* Fr3Ag2F6 in I4/mmm, No. 139: DFT-r2SCAN ΔH_f -2.15 eV/atom
* SrGdCuTeSe2 in Cmcm, No. 63: r2SCAN+rVV10 shifted to the HSE06 gap calculated absorption onset relative to the band gap 0.79 eV, direct absorption edge (α = 10 μm⁻¹) 3.05 eV, optical absorption coefficient for vertical transitions at a wavelength of 589 nm 0.40 per μm, maximum theoretical PV efficiency for a 0.5-micrometer-thick absorber (direct absorption only) 12.9 %
* P6/mmm zirconium diboride (0001)/Pnma zirconium(IV) nitride (100) junction: r2SCAN+rVV10 shortest interfacial contact distance 2.22 Å, interfacial dipole energy 0.33 eV
* C12H14N4O6Zn in P-1, No. 2: r2SCAN + SOC spin-orbit-induced spin splitting in the valence band 0.00 meV, k-linear spin-splitting coefficient of the valence band 0.00 eV Å, conduction-band spin splitting 0.00 meV, conduction band spin splitting parameter α_c 0.00 eV Å
* NbPdSi in Pnma, No. 62, -2.4% biaxial strain in the (010) plane: DFT-r2SCAN volume per atom 14.8 Å^3/atom
* Y3Ag3HfSe8 in R-3m, No. 166: r2SCAN+rVV10 in-plane (ab) electron effective mass 0.68 m_0, electron effective mass along the c axis 2.6 m_0
* C17H22N2O2 in P1: r2SCAN+rVV10 elastic stiffness constant C24 -1.3 GPa, elastic stiffness constant C25 -0.1 GPa, elastic stiffness constant C26 0.5 GPa, elastic stiffness constant C34 0.6 GPa, elastic stiffness constant C35 0.8 GPa, elastic stiffness constant C36 1.5 GPa
* Mg3ZnSe4 in P-43m, No. 215, Se self-interstitial (Se_{i}), in the growth that favours it most: r2SCAN+rVV10 with HSE06 band edges formation energy (charge -2, Fermi level at VBM) 6.71 eV